Calculated properties

With r²SCAN+U shifted to the HSE06 gap, we obtain for the nickel cobalt vanadium oxide Ni₂CoV₂O₈ [Cmce] an energy at which direct absorption first reaches 1 per micrometre of 3.50 eV, a calculated optical absorption onset relative to Eg of 0.15 eV, an energy at which direct absorption first reaches 10 per micrometre of 3.70 eV, a linear absorption coefficient (direct transitions, 589 nm) of 0.00 per μm and an ideal solar cell efficiency for a 0.5 μm thick absorber with direct absorption only of 1.3 %. With r²SCAN+rVV10 shifted to the HSE06 gap, we obtain for C6H16FeN2O6P2 [P-1] an energy at which direct absorption first reaches 1 per micrometre of 3.41 eV, a calculated optical absorption onset relative to Eg of 0.01 eV, an energy at which direct absorption first reaches 10 per micrometre of 3.41 eV, a linear absorption coefficient (direct transitions, 589 nm) of 0.00 per μm and an ideal solar cell efficiency for a 0.5 μm thick absorber with direct absorption only of 1.5 %. Calculations on BaMn₃(P₂O₇)₂ [P2₁/c] with r²SCAN+U shifted to the HSE06 gap yield an energy at which direct absorption first reaches 1 per micrometre of 6.25 eV, a calculated optical absorption onset relative to Eg of 1.03 eV, an energy at which direct absorption first reaches 10 per micrometre of 7.76 eV, a linear absorption coefficient (direct transitions, 589 nm) of 0.00 per μm and an ideal solar cell efficiency for a 0.5 μm thick absorber with direct absorption only of 0.0 %. With r²SCAN+rVV10 shifted to the HSE06 gap, we obtain for MgMnTe2 [P-4m2] an energy at which direct absorption first reaches 1 per micrometre of 3.28 eV, a calculated optical absorption onset relative to Eg of 0.05 eV, an energy at which direct absorption first reaches 10 per micrometre of 3.49 eV, a linear absorption coefficient (direct transitions, 589 nm) of 0.00 per μm and an ideal solar cell efficiency for a 0.5 μm thick absorber with direct absorption only of 2.4 %. Calculations on the lanthanum titanium oxide La₂Ti₃O₉ [C2/m] with r²SCAN shifted to the HSE06 gap yield an energy at which direct absorption first reaches 1 per micrometre of 3.75 eV, a calculated optical absorption onset relative to Eg of 0.19 eV, an energy at which direct absorption first reaches 10 per micrometre of 4.43 eV, a linear absorption coefficient (direct transitions, 589 nm) of 0.00 per μm and an ideal solar cell efficiency for a 0.5 μm thick absorber with direct absorption only of 0.4 %. With r²SCAN+U shifted to the HSE06 gap, we obtain for MgVF5 [P21/c] an energy at which direct absorption first reaches 1 per micrometre of 3.70 eV, a calculated optical absorption onset relative to Eg of 0.03 eV, an energy at which direct absorption first reaches 10 per micrometre of 7.00 eV, a linear absorption coefficient (direct transitions, 589 nm) of 0.00 per μm and an ideal solar cell efficiency for a 0.5 μm thick absorber with direct absorption only of 0.4 %. Calculations on C₁₂H₁₂N₄O₄Zn [P1̄] with r²SCAN+rVV10 shifted to the HSE06 gap yield an energy at which direct absorption first reaches 1 per micrometre of 4.43 eV, a calculated optical absorption onset relative to Eg of 0.13 eV, an energy at which direct absorption first reaches 10 per micrometre of 5.63 eV, a linear absorption coefficient (direct transitions, 589 nm) of 0.00 per μm and an ideal solar cell efficiency for a 0.5 μm thick absorber with direct absorption only of 0.0 %. With r²SCAN shifted to the HSE06 gap, we obtain for neodymium scandate [Pnma] (remark: 4f levels left out) an energy at which direct absorption first reaches 1 per micrometre of 6.22 eV, a calculated optical absorption onset relative to Eg of 0.07 eV, an energy at which direct absorption first reaches 10 per micrometre of 6.54 eV, a linear absorption coefficient (direct transitions, 589 nm) of 0.00 per μm and an ideal solar cell efficiency for a 0.5 μm thick absorber with direct absorption only of 0.0 %. With r²SCAN shifted to the HSE06 gap, we obtain for the thallium lead vanadium oxide TlPbVO₅ [C2/c] an energy at which direct absorption first reaches 1 per micrometre of 3.52 eV, a calculated optical absorption onset relative to Eg of 0.47 eV, an energy at which direct absorption first reaches 10 per micrometre of 3.86 eV, a linear absorption coefficient (direct transitions, 589 nm) of 0.00 per μm and an ideal solar cell efficiency for a 0.5 μm thick absorber with direct absorption only of 1.0 %. Calculations on uranyl chloride [Pnma] with r²SCAN shifted to the HSE06 gap + spin-orbit coupling yield an energy at which direct absorption first reaches 1 per micrometre of 3.09 eV, a calculated optical absorption onset relative to Eg of 0.00 eV, an energy at which direct absorption first reaches 10 per micrometre of 3.17 eV, a linear absorption coefficient (direct transitions, 589 nm) of 0.00 per μm and an ideal solar cell efficiency for a 0.5 μm thick absorber with direct absorption only of 3.6 %. With r²SCAN+rVV10 shifted to the HSE06 gap, we obtain for RbTlGeOS2 [C2/m] an energy at which direct absorption first reaches 1 per micrometre of 3.42 eV, a calculated optical absorption onset relative to Eg of 0.12 eV, an energy at which direct absorption first reaches 10 per micrometre of 3.98 eV, a linear absorption coefficient (direct transitions, 589 nm) of 0.00 per μm and an ideal solar cell efficiency for a 0.5 μm thick absorber with direct absorption only of 1.5 %. With r²SCAN shifted to the HSE06 gap, we obtain for wolframite-type zinc molybdate an energy at which direct absorption first reaches 1 per micrometre of 3.64 eV, a calculated optical absorption onset relative to Eg of 0.08 eV, an energy at which direct absorption first reaches 10 per micrometre of 4.15 eV, a linear absorption coefficient (direct transitions, 589 nm) of 0.00 per μm and an ideal solar cell efficiency for a 0.5 μm thick absorber with direct absorption only of 0.7 %. Calculations on C₆H₉CdCl₂N₃S [P1̄] with r²SCAN+rVV10 shifted to the HSE06 gap yield an energy at which direct absorption first reaches 1 per micrometre of 4.27 eV, a calculated optical absorption onset relative to Eg of 0.06 eV, an energy at which direct absorption first reaches 10 per micrometre of 4.28 eV, a linear absorption coefficient (direct transitions, 589 nm) of 0.00 per μm and an ideal solar cell efficiency for a 0.5 μm thick absorber with direct absorption only of 0.0 %. Calculations on the lithium scandium gallium chloride LiScGa₂Cl₆ [P2₁/c] with r²SCAN shifted to the HSE06 gap yield an energy at which direct absorption first reaches 1 per micrometre of 4.23 eV, a calculated optical absorption onset relative to Eg of 0.23 eV, an energy at which direct absorption first reaches 10 per micrometre of 4.35 eV, a linear absorption coefficient (direct transitions, 589 nm) of 0.00 per μm and an ideal solar cell efficiency for a 0.5 μm thick absorber with direct absorption only of 0.0 %. With r²SCAN shifted to the HSE06 gap, we obtain for the lithium yttrium oxide Li₅YO₄ [P2/m] an energy at which direct absorption first reaches 1 per micrometre of 6.35 eV, a calculated optical absorption onset relative to Eg of 0.41 eV, an energy at which direct absorption first reaches 10 per micrometre of 7.09 eV, a linear absorption coefficient (direct transitions, 589 nm) of 0.00 per μm and an ideal solar cell efficiency for a 0.5 μm thick absorber with direct absorption only of 0.0 %. Calculations on the potassium magnesium manganese fluoride K₂MgMnF₆ [P4/mmm] with r²SCAN+U shifted to the HSE06 gap yield an energy at which direct absorption first reaches 1 per micrometre of 6.71 eV, a calculated optical absorption onset relative to Eg of 1.07 eV, an energy at which direct absorption first reaches 10 per micrometre of 7.83 eV, a linear absorption coefficient (direct transitions, 589 nm) of 0.00 per μm and an ideal solar cell efficiency for a 0.5 μm thick absorber with direct absorption only of 0.0 %.